{"formula": "Ni3GeS4", "sg": "Pmm2", "xc": "HSE", "density of states within about 0.4 eV of the Fermi level [states/eV per atom]": 0.521}
{"formula": "V4ZrS10", "sg": "P-3m1", "xc": "TASK", "density of states within about 0.4 eV of the Fermi level [states/eV per atom]": 0.410, "spin polarisation near the Fermi level [%]": 92.20, "largest spin moment on one atom [μB]": 1.392}